Calculated properties

ScNb2Al (Fm-3m) was studied in r2SCAN+rVV10, where its cell volume per atom equals 18.5 Å3/atom.

Within PET-MAD-S 1.6+D3(BJ) (machine-learned potential), Mg3Sb2 (P-3m1) (-1.5% uniaxial strain along [11-20], other dimensions held) is found to have a lowest zone-centre optic mode frequency (negative when imaginary) of 81.88 1/cm.

Within r2SCAN+rVV10, tetragonal CsAgCl2 is found to have a ρ of 4.25 g/cm^3, a formation energy with respect to competing phases of -7 meV atom⁻¹ and a cohesion energy of 3.16 eV atom⁻¹.

TiIrBi (F-43m) was studied in r2SCAN+D4, averaged at 300 K, where its direction-averaged hole mass equals 0.89 m_0.

Within HSE06, ordered Mg0.75Zn0.25S (P-43m) is found to have a calculated band gap Eg of 4.15 eV.

In experiments on HfO2 (phase not stated), the electronic permittivity is 4 (from refractive index squared) and the refractive index is 1.95 (infrared). hafnium dioxide (P42/nmc) was studied in PBEsol, where its mean electronic dielectric constant ε∞ equals 5.133, its zero-frequency electronic refractive index (directional average) equals 2.266 and its refractive index difference ne − no equals -0.105.

Within r2SCAN, YPd2Al3 (P6/mmm) is found to have a net magnetization of 0.00 μB per atom.

Within PET-OMAD-S (machine-learned potential), ordered Sc0.25In0.75N (P3m1) is found to have a cell volume per atom of 15.1 Å3/atom.

Within PBEsol, ordered Sc0.5Al0.5N (P3m1) (-4.5% biaxial strain in the (0001) plane) is found to have a unit cell dimension a of 3.178 angstrom, a lattice parameter c of 5.373 angstrom, a ρ of 3.531 g/cm^3, a mean distance to the closest neighbouring atom of 1.920 angstrom, a shortest Al–neighbor distance in the first coordination shell of 1.882 angstrom and a longest Al bond length in the first coordination shell of 1.923 angstrom.

When Pd (Fm-3m) at ambient pressure is measured, the resistivity is 10.8 μΩ cm (bulk value). Pd (Fm-3m) (at 10 GPa) was studied in r2SCAN, where its intrinsic resistivity at 300 K equals 7.8 μΩ cm.

alpha-gallium (+1.8% shear strain between [010] and [001]) was studied in r2SCAN, where its density of states N(E) averaged over approximately EF ± 0.2 eV equals 0.173 states/eV per atom, its average electron speed at the Fermi level equals 8.526 10⁵ m/s, its polarization-averaged intraband plasma energy equals 5.550 eV, its direction-averaged ρλ equals 20.05 10⁻¹⁶ Ω m², its energy relative to the unstrained structure equals 0.953 meV atom⁻¹ and its shear stress σs equals 0.879 GPa.

Within r2SCAN, TlCuCoS2 (Cc) is found to have an E_f of -0.36 eV atom⁻¹.

Within PBEsol, AgZnScS3 (R3m) is found to have a net magnetization of 0.00 μB per atom.

As measured, Li2TiO3 (rock salt superstructure, C2/c) has a static permittivity of 22 (ceramic, at microwave frequency). Within HSE06, Li2TiO3 (C2/m) is found to have a static dielectric constant ε0 of 29.9.

Within r2SCAN+U+rVV10, NaNiWCl6 (P2221) is found to have a ρ of 3.70 g/cm^3 and a formation energy with respect to competing phases of 79 meV atom⁻¹.

Within r2SCAN, TiTa4N5 (R-3m) is found to have an E_f of -1.42 eV atom⁻¹.

Within the free ion's multiplets, YbHf2Ta3Ge3 (I4/mmm) is found to have a free-ion μ_eff of the f ion at 300 K of 4.5 μ_B.

Ba2H3I (P-3m1) was studied in PET-OMAD, quasi-harmonic to first order (on a structure that the potential relaxed and DFT didn't), where its average linear thermal expansion coefficient at 300 K (machine-learning potential) equals 28.9 ppm/K, its Grüneisen parameter γ at 300 K (MLIP) equals 1.86, its MLIP-predicted coefficient of thermal expansion αa at 300 K equals 33.9 ppm/K, its linear thermal expansion coefficient along the b axis at 300 K from a machine-learned potential equals 33.9 ppm/K and its thermal expansion coefficient along the c axis at 300 K from a machine-learned potential equals 19.0 ppm/K.

Within r2SCAN, Ta2N3 (P-4m2) is found to have an E_f of -1.25 eV atom⁻¹.

TlYS2 (R-3m) was studied in LDA, where its cell volume per atom equals 24.2 Å3/atom.

Measurements on unstrained LiAlO2 (phase not stated) find a Debye temperature of 676 K (calorimetric, low-temperature heat capacity). alpha-lithium metaaluminate (R-3m) (+0.8% biaxial strain in the (11-20) plane) was studied in PBEsol, where its polycrystalline longitudinal sound velocity equals 9.063 km s⁻¹, its isotropic aggregate VS equals 5.505 km s⁻¹ and its θD from elastic constants equals 898.9 K.

Zr3WN4 (Pm-3m) was studied in PET-OMat-S (machine-learned potential) (remark: without LO-TO splitting), where its highest Γ-point phonon frequency equals 499 1/cm.

Within r2SCAN, MgIr2Pt2Zn3 (P4/mmm) is found to have a ρ of 14.67 g/cm^3, a cohesion energy of 4.44 eV atom⁻¹ and a DOS at EF of 0.26 per eV per atom.

MnNi2Al (Fm-3m) was studied in PBEsol, where its density of states N(E) averaged over approximately EF ± 0.4 eV equals 0.674 states/eV per atom, its spin polarisation of the electronic states near the Fermi level equals -31.86 % and its largest single-site spin moment (m_max) equals 3.190 μ_B.